Simulation summary

r2SCAN predicts that BaCa2Zn (P4/mmm) has an absorption of a small sphere in water (400 to 700 nm) of 44 μm²/μm³ and an absorption of a small sphere in water (700 to 1350 nm) of 8.2 μm²/μm³.